DFT results

ordered Ta0.25Nb0.75Ir (Pmma), 193Ir nuclear gamma resonance (NGR) spectrum; DFT-r2SCAN; mean isomer shift against Ir metal 1.13 mm/s
TaSi5C6 (P-4m2); PET-MAD-S 1.6 (machine-learned potential); volume 11.0 Å³/atom
BaAuGeTe3 (P21/m); r²SCAN+rVV10; plasma frequency 1.61 eV; rms Fermi velocity 2.32 ×10⁵ m/s; resistivity times mean free path 48.6 ×10⁻¹⁶ Ω m²; lowest plasma frequency 1.10 eV; highest plasma frequency 2.02 eV; resistivity times mean free path along best axis 33.0 ×10⁻¹⁶ Ω m²
Rb2SrThS4 (P2/m), V_S, site 2m at 0.26 0 0.7; r²SCAN+rVV10 with HSE06 band edges (remark: further charges may be stable); transition level above valence band (+2/+1) 1.85 eV; transition level below conduction band (+2/+1) 1.35 eV; transition level above valence band (+1/0) 3.11 eV; transition level below conduction band (+1/0) 0.09 eV